At the r2SCAN+rVV10 level, AlCsSbH (No. 160) shows an ab-plane hole mass of 0.37 m0.

At the HSE06 level, ZnHg₃S₄ (No. 121) shows a calculated min. direct gap of 1.01 eV and a calculated Eg^SOC of 1.00 eV.